Simulation summary

CaGa₂Rh₃ (P6/mmm), (11-21) slab, sites: 1 by RPA, on RPBE's structures → adsorption energy of H in the RPA -0.61 eV
BiRhSe (P2₁3), Cl incorporated on the Se sublattice, growth conditions giving the lowest defect formation energy by r2SCAN with HSE06 band edges (remark: further charges may be stable) → formation energy with Fermi level at valence band top (charge 0) 0.82 eV